PBEsol gives a Li4IrO5(100) slab (I4/m, no. 87) (9.9-Å-thick slab) a calculated band gap of 0.00 eV.